Simulation summary

At the r2SCAN level, InMo4Ti5 (P4/mmm, no. 123) shows a mean Bader basin volume (Ti) of 10.9 Å³, a mean Bader basin volume (Mo) of 21.4 Å³ and a mean Bader basin volume (In) of 24.1 Å³.
According to r²SCAN+rVV10, AuAgBa2P2 (P-6m2, no. 187) has a states at the Fermi level per eV per atom of its element (Ba 5d) of 0.013, a states at the Fermi level per eV per atom of its element (Ag 4d) of 0.005, a states at the Fermi level per eV per atom of its element (Au 5d) of 0.010 and a states at the Fermi level per eV per atom of its element (P 3p) of 0.025.